AgInW2O8 (space group C2/c) by DFT-r2SCAN → isochoric heat capacity CV at T = 50 K 47 J/(mol K), isochoric heat capacity CV at T = 100 K 107 J/(mol K), isochoric heat capacity CV at T = 200 K 184 J/(mol K), isochoric heat capacity CV at T = 298 K 226 J/(mol K), isochoric heat capacity CV at T = 600 K 275 J/(mol K), isochoric heat capacity CV at T = 1000 K 289 J/(mol K)
GeSb₄Se₄ (space group No. 164) by r²SCAN+rVV10 → energy above hull (E_hull) 36 meV per atom, cohesive energy 3.07 eV/atom, density of states at the Fermi energy 0.014 per eV per atom, unenhanced Sommerfeld coefficient γ 0.27 mJ/(mol K²), volumetric mass density 5.94 g/cm3, ΔEf with SOC -0.174 eV/atom
Co₇Ir (space group No. 225) by PBEsol+DMFT → electronic heat capacity coefficient 102.80 mJ/(mol K²)
Ba3Au4In7 (space group C2/m) by DFT-r2SCAN → energy above hull (E_hull) 47 meV per atom, cohesive energy 3.21 eV/atom, density of states at the Fermi energy 0.55 per eV per atom, unenhanced Sommerfeld coefficient γ 18.3 mJ/(mol K²), volumetric mass density 8.89 g/cm3, ΔEf with SOC -0.605 eV/atom